{"compound": "Sr4MgSi2N6", "space_group": "Fddd", "system": "at 600 K", "method": "DFT (r2SCAN)", "median mean free path of heat carriers [nm]": 3.2, "median speed of heat-carrying phonons [km s⁻¹]": 2.9, "τ_median of heat-conducting phonons [ps]": 1.6}
{"compound": "Ni1 O6 Se1 Zn2", "space_group": "C2/c", "system": "at a temperature of 600 K", "method": "r2SCAN+U", "median mean free path of heat carriers [nm]": 53, "median speed of heat-carrying phonons [km s⁻¹]": 3.4, "τ_median of heat-conducting phonons [ps]": 12}
{"compound": "Nd2Ti2O5S2", "space_group": "I4/mmm", "system": "at 300 K", "method": "DFT (r2SCAN)", "median mean free path of heat carriers [nm]": 14, "median speed of heat-carrying phonons [km s⁻¹]": 3.1, "τ_median of heat-conducting phonons [ps]": 4.7}
{"compound": "RbMnAs", "space_group": "P4/nmm", "system": "at 300 K", "method": "r2SCAN+rVV10", "median mean free path of heat carriers [nm]": 31, "median speed of heat-carrying phonons [km s⁻¹]": 1.9, "τ_median of heat-conducting phonons [ps]": 14}
{"compound": "Cu3 S3 Ta1 Te1", "space_group": "R3m", "system": "at a temperature of 600 K", "method": "DFT (r2SCAN)", "median mean free path of heat carriers [nm]": 29, "median speed of heat-carrying phonons [km s⁻¹]": 2.0, "τ_median of heat-conducting phonons [ps]": 15}
{"compound": "Al2 Cs2 O7 Sb2", "space_group": "P-3m1", "system": "at a temperature of 600 K", "method": "DFT (r2SCAN)", "median mean free path of heat carriers [nm]": 9.2, "median speed of heat-carrying phonons [km s⁻¹]": 2.2, "τ_median of heat-conducting phonons [ps]": 4.7}
{"compound": "Al1 Ga1 Sr1 Te4", "space_group": "P4/nbm", "system": "at a temperature of 300 K", "method": "r2SCAN+rVV10", "median mean free path of heat carriers [nm]": 36, "median speed of heat-carrying phonons [km s⁻¹]": 1.8, "τ_median of heat-conducting phonons [ps]": 18}
{"compound": "Mg1 O6 Pt1 Sr3", "space_group": "R-3c", "system": "at a temperature of 600 K", "method": "DFT (r2SCAN)", "median mean free path of heat carriers [nm]": 11, "median speed of heat-carrying phonons [km s⁻¹]": 3.0, "τ_median of heat-conducting phonons [ps]": 3.1}
{"compound": "BaCa2Si3O9", "space_group": "P-1", "system": "at 300 K", "method": "DFT (r2SCAN)", "median mean free path of heat carriers [nm]": 25, "median speed of heat-carrying phonons [km s⁻¹]": 2.9, "τ_median of heat-conducting phonons [ps]": 8.1}
{"compound": "Cs1 S1 Se2 Sn1", "space_group": "P-1", "system": "at a temperature of 300 K", "method": "r2SCAN+rVV10", "median mean free path of heat carriers [nm]": 17, "median speed of heat-carrying phonons [km s⁻¹]": 1.6, "τ_median of heat-conducting phonons [ps]": 10}
{"compound": "Lu4Zr3O12", "space_group": "P1", "system": "at 600 K", "method": "DFT (r2SCAN)", "median mean free path of heat carriers [nm]": 17, "median speed of heat-carrying phonons [km s⁻¹]": 3.2, "τ_median of heat-conducting phonons [ps]": 4.3}
{"compound": "Mn1 O6 Pt1 Sr1", "space_group": "P312", "system": "at a temperature of 300 K", "method": "DFT (r2SCAN)", "median mean free path of heat carriers [nm]": 23, "median speed of heat-carrying phonons [km s⁻¹]": 2.5, "τ_median of heat-conducting phonons [ps]": 9.6}
{"compound": "Ge1 Mg1 Na2 O4", "space_group": "Pc", "system": "at a temperature of 600 K", "method": "DFT (r2SCAN)", "median mean free path of heat carriers [nm]": 24, "median speed of heat-carrying phonons [km s⁻¹]": 3.2, "τ_median of heat-conducting phonons [ps]": 5.9}
{"compound": "Mg3Nb2O8", "space_group": "Cmce", "system": "at 600 K", "method": "DFT (r2SCAN)", "median mean free path of heat carriers [nm]": 23, "median speed of heat-carrying phonons [km s⁻¹]": 3.7, "τ_median of heat-conducting phonons [ps]": 5.7}
{"compound": "sinoite (Si2ON2)", "system": "at a temperature of 600 K", "method": "DFT (r2SCAN)", "median mean free path of heat carriers [nm]": 75, "median speed of heat-carrying phonons [km s⁻¹]": 5.4, "τ_median of heat-conducting phonons [ps]": 12}
{"compound": "inverse spinel CuFe2O4", "space_group": "Imma", "system": "at a temperature of 300 K", "method": "r2SCAN+U", "median mean free path of heat carriers [nm]": 110, "median speed of heat-carrying phonons [km s⁻¹]": 3.5, "τ_median of heat-conducting phonons [ps]": 25}